{"formula": "CaSb2SnO6", "sg": "R3", "xc": "DFT (PBEsol)", "shear modulus (Hill average) [GPa]": 25.96, "Young's modulus (Hill average) [GPa]": 63.14, "elastic constant C11 [GPa]": 114.3, "elastic constant C12 [GPa]": 58.35, "elastic constant C13 [GPa]": 4.16}
{"formula": "NpNi2Si2", "sg": "I4/mmm", "case": "under biaxial strain of +2.25% in the (110) plane", "xc": "PBEsol+SOC", "calculated band gap [eV]": 0.00}
{"formula": "SrCuIn", "sg": "C2/m", "case": "with the lattice vectors of SrAgIn", "xc": "SG4", "density of states within about 0.2 eV of the Fermi level [states/eV per atom]": 0.570}
{"formula": "LaCoC", "sg": "P21/c", "xc": "r2SCAN meta-GGA", "net magnetic moment [μB per atom]": 0.00}
{"formula": "Y4SnAsTe2", "sg": "P2/m", "xc": "r²SCAN+rVV10", "band centre from the Fermi level (filled shells, Te 5p) [eV]": -4.12}
{"formula": "Cu2O(PO4)", "sg": "Pnnm", "xc": "HSE06 hybrid DFT", "calculated band gap [eV]": 1.57}
{"formula": "VF4", "sg": "Pnnm", "xc": "r²SCAN+U+rVV10 shifted to the HSE06 gap", "refractive index at 589 nm (along a)": 1.63, "refractive index at 589 nm (along b)": 1.74, "refractive index at 589 nm (along c)": 1.55}
{"formula": "KNaNb2O6", "sg": "R3", "xc": "r2SCAN meta-GGA", "remark": "without LO-TO splitting", "highest zone-center phonon frequency [cm⁻¹]": 921}